- HfZrTiNi2Pd2As4 in #6: HSE06 + spin-orbit coupling undoped conductivity over relaxation time (300 K) 16 ×10¹⁸ per Ω m s, undoped conductivity over relaxation time (600 K) 19 ×10¹⁸ per Ω m s, undoped conductivity over relaxation time (900 K) 23 ×10¹⁸ per Ω m s
- Sn2Te5 in #12: HSE06 + spin-orbit coupling undoped conductivity over relaxation time (third, 300 K) 0.00089 ×10¹⁸ per Ω m s, undoped conductivity over relaxation time (third, 600 K) 0.053 ×10¹⁸ per Ω m s, undoped conductivity over relaxation time (third, 900 K) 0.30 ×10¹⁸ per Ω m s
- W2NiB2 in Immm: r2SCAN + spin-orbit coupling (remark: The undoped crystal's own electrons and holes change the coefficient by 10 μV/K or more up to 10²¹ per cm³ at 300 K, up to 10²¹ at 600 K and up to 10²¹ at 900 K, and the second set's often at heavier doping and lower temperature too. Those values hang on the overlap, and on giving electrons and holes the same relaxation time. r2SCAN can close a real gap. HSE06 gives these bands no gap) undoped conductivity over relaxation time (c, 300 K) 94 ×10¹⁸ per Ω m s, undoped conductivity over relaxation time (c, 600 K) 110 ×10¹⁸ per Ω m s, undoped conductivity over relaxation time (c, 900 K) 120 ×10¹⁸ per Ω m s
- Ca2AgSi3 in #69: r2SCAN + spin-orbit coupling (remark: The undoped crystal's own electrons and holes change the coefficient by 10 μV/K or more up to 10²¹ per cm³ at 300 K, up to 10²¹ at 600 K and up to 10²¹ at 900 K, and the second set's often at heavier doping and lower temperature too. Those values, of which some even have their sign reversed, hang on the overlap, and on giving electrons and holes the same relaxation time. r2SCAN can close a real gap. HSE06 gives these bands no gap) undoped conductivity over relaxation time (a, 300 K) 110 ×10¹⁸ per Ω m s, undoped conductivity over relaxation time (a, 600 K) 110 ×10¹⁸ per Ω m s, undoped conductivity over relaxation time (a, 900 K) 120 ×10¹⁸ per Ω m s, undoped conductivity over relaxation time (b, 300 K) 53 ×10¹⁸ per Ω m s, undoped conductivity over relaxation time (b, 600 K) 53 ×10¹⁸ per Ω m s, undoped conductivity over relaxation time (b, 900 K) 54 ×10¹⁸ per Ω m s
- Cu3PSe4 in #31: r2SCAN + spin-orbit coupling (remark: The undoped crystal's own electrons and holes change the coefficient by 10 μV/K or more up to 10¹⁹ per cm³ at 600 K and up to 10²⁰ at 900 K, and the second set's often at heavier doping and lower temperature too. Those values, of which some even have their sign reversed, hang on the gap, and on giving electrons and holes the same relaxation time. r2SCAN usually makes a gap too narrow. HSE06 gives these bands a gap of 1.02 eV) undoped conductivity over relaxation time (a, 300 K) 0.0030 ×10¹⁸ per Ω m s, undoped conductivity over relaxation time (a, 600 K) 0.20 ×10¹⁸ per Ω m s, undoped conductivity over relaxation time (a, 900 K) 1.2 ×10¹⁸ per Ω m s, undoped conductivity over relaxation time (b, 300 K) 0.0021 ×10¹⁸ per Ω m s, undoped conductivity over relaxation time (b, 600 K) 0.11 ×10¹⁸ per Ω m s, undoped conductivity over relaxation time (b, 900 K) 0.55 ×10¹⁸ per Ω m s
- K2Cu2GeS4 in P2/c: r2SCAN + spin-orbit coupling undoped conductivity over relaxation time (best conducting, 900 K) 0.00033 ×10¹⁸ per Ω m s, undoped conductivity over relaxation time (second, 900 K) 0.00029 ×10¹⁸ per Ω m s, undoped conductivity over relaxation time (third, 900 K) 0.00018 ×10¹⁸ per Ω m s
- ordered Cd0.5Zn0.5Se in #115: HSE06 + spin-orbit coupling undoped conductivity over relaxation time (a, 900 K) 9.7e-05 ×10¹⁸ per Ω m s, undoped conductivity over relaxation time (c, 900 K) 9e-05 ×10¹⁸ per Ω m s
- L12 HoAl3: HSE06 undoped conductivity over relaxation time (300 K) 820 ×10¹⁸ per Ω m s, undoped conductivity over relaxation time (600 K) 820 ×10¹⁸ per Ω m s, undoped conductivity over relaxation time (900 K) 810 ×10¹⁸ per Ω m s
- Ba2YCu5S6 in #12: r2SCAN + spin-orbit coupling (remark: The undoped crystal's own electrons and holes change the coefficient by 10 μV/K or more up to 10¹⁸ per cm³ at 900 K, and the second set's often at heavier doping and lower temperature too. Those values hang on the gap, and on giving electrons and holes the same relaxation time. r2SCAN usually makes a gap too narrow. HSE06 gives these bands a gap of 1.83 eV) undoped conductivity over relaxation time (600 K) 0.00017 ×10¹⁸ per Ω m s, undoped conductivity over relaxation time (900 K) 0.010 ×10¹⁸ per Ω m s
- K2SiAs2 in #72: HSE06 + spin-orbit coupling undoped conductivity over relaxation time (900 K) 0.00023 ×10¹⁸ per Ω m s
- GeSb2Te4 in #55: HSE06 + spin-orbit coupling undoped conductivity over relaxation time (300 K) 0.0025 ×10¹⁸ per Ω m s, undoped conductivity over relaxation time (600 K) 0.26 ×10¹⁸ per Ω m s, undoped conductivity over relaxation time (900 K) 1.5 ×10¹⁸ per Ω m s
- Dy2NiAs2 in #194: r2SCAN + spin-orbit coupling (remark: The undoped crystal's own electrons and holes change the coefficient by 10 μV/K or more up to 10²¹ per cm³ at 300 K, up to 10²¹ at 600 K and up to 10²¹ at 900 K, and the second set's often at heavier doping and lower temperature too. Those values, of which some even have their sign reversed, hang on the overlap, and on giving electrons and holes the same relaxation time. r2SCAN can close a real gap. In the DFT code and without spin-orbit coupling, HSE06 gives these bands no gap) undoped conductivity over relaxation time (300 K) 87 ×10¹⁸ per Ω m s, undoped conductivity over relaxation time (600 K) 91 ×10¹⁸ per Ω m s, undoped conductivity over relaxation time (900 K) 95 ×10¹⁸ per Ω m s